DFT results

Task: estimate the r²SCAN with HSE06 band edges result for the Si(111)–Ni₃Sn₄ interface (remark: this method failed its lab check).
Answer: electron barrier height 0.56 eV and hole barrier height 0.55 eV

Task: estimate the r²SCAN with HSE06 band edges result for the Si(110)–CoSi₂ interface, with O segregated at the interface (remark: this method failed its lab check).
Answer: electron barrier height 0.56 eV and hole barrier height 0.56 eV

Q: What does r²SCAN+rVV10 with HSE06 band edges give for orthorhombic PtSi(100) on cubic CdSe(110) (remark: this method failed a lab check: a barrier's change between two metals on one substrate)?
A: The electron barrier height is 0.18 eV and the hole barrier height is 1.21 eV.

Task: estimate the r²SCAN with HSE06 band edges result for the InGaAs₂(001)–Nb interface (remark: this method failed a lab check: a barrier's change between two contacts on one III–V crystal; this method failed a lab check: a barrier's change between two nitrides or other such compounds on Si or Ge).
Answer: electron barrier height -0.0192 eV and hole barrier height 0.538 eV

Task: estimate the r²SCAN+rVV10 with HSE06 band edges result for CuAu(101) deposited on ZnF₂(110).
Answer: electron barrier height 1.44 eV

Q: What does r²SCAN with HSE06 band edges give for the Si(001)–α-FeSi₂ interface, with Al segregated at the interface (remark: this method failed its lab check)?
A: The electron barrier height is 0.61 eV and the hole barrier height is 0.51 eV.

Task: estimate the r²SCAN+rVV10 with HSE06 band edges result for tetragonal TaP(101) on rhombohedral CuGaO₂(112̄0) (remark: this method failed a lab check: a barrier's change between two metals on one substrate).
Answer: electron barrier height 0.59 eV and hole barrier height 1.85 eV

Q: What does r²SCAN with HSE06 band edges give for the H-terminated diamond(111)–Pd₂Si interface (remark: this method failed its lab check)?
A: The electron barrier height is 4.72 eV and the hole barrier height is 0.58 eV.

Q: What does r²SCAN+rVV10 with HSE06 band edges give for P6/mmm TaB2(10-11) on Pm-3m CsAu(110) (remark: this method failed a lab check: a barrier's change between two metals on one substrate)?
A: The electron barrier height is 0.13 eV and the hole barrier height is 0.94 eV.

Q: What does r²SCAN+rVV10 with HSE06 band edges give for hexagonal C(0001) on triclinic In₄Sn₃O₁₂(001) (remark: this method failed a lab check: a barrier's change between two metals on one substrate)?
A: The electron barrier height is -0.11 eV and the hole barrier height is 2.89 eV.

Q: What does r²SCAN+rVV10 with HSE06 band edges give for hexagonal LiPd(0001) on monoclinic Ag₂SiS₃(001) (remark: this method failed a lab check: a barrier's change between two metals on one substrate)?
A: The electron barrier height is -0.11 eV and the hole barrier height is 2.62 eV.

Task: estimate the r²SCAN+rVV10 with HSE06 band edges result for 1T'-MoTe₂(001) on orthorhombic KO(111) (remark: this method failed a lab check: a barrier's change between two metals on one substrate).
Answer: electron barrier height 3.31 eV and hole barrier height 0.93 eV

Q: What does r²SCAN with HSE06 band edges give for the CdZnTe₂(001)–Dy interface (remark: this method failed a lab check: a barrier's change between two contacts on one III–V crystal; this method failed a lab check: a barrier's change between two nitrides or other such compounds on Si or Ge; 4f levels left out)?
A: The electron barrier height is 0.46 eV and the hole barrier height is 1.02 eV.

Task: estimate the r²SCAN with HSE06 band edges result for PtSi on Si(001), with segregated Y (remark: this method failed its lab check).
Answer: electron barrier height 0.42 eV and hole barrier height 0.70 eV

Q: What does r²SCAN+rVV10 with HSE06 band edges give for ZrN(100)/1L SnS₂ (remark: the sheet didn't stay whole; this method failed a lab check: a barrier's change between two contacts, against spectra)?
A: The electron barrier height is 0.151 eV and the hole barrier height is 2.31 eV.

Q: What does r²SCAN with HSE06 band edges give for the Ge(001)–SrSi interface?
A: The electron barrier height is 0.485 eV and the hole barrier height is 0.168 eV.